Calculated properties

- Na3Hg6Sn4F23 (P1): r²SCAN with independent particles and HSE06's gap ε∞ (IPA) 3.03, polarization-dependent absorption edge shift 0.02 eV, maximum theoretical power conversion efficiency (PCE) of a solar absorber layer 500 nm thick 0.8 %, α at λ = 589 nm 0.00 per μm
- magnesium monoxide (Fm-3m), +1.6% [001] uniaxial strain, lateral dimensions fixed: LAK effective mass of electrons 0.36 m_0
- CuMgO2 (Pmma): r²SCAN linear response magnon bandwidth from linear-response theory 381 meV, θCW (linear response) -181 K, magnon velocity from linear response 150.5 km s⁻¹
- rhombohedral LaGaO3 (R-3c): DFT (r2SCAN) enthalpy of formation -2.96 eV/atom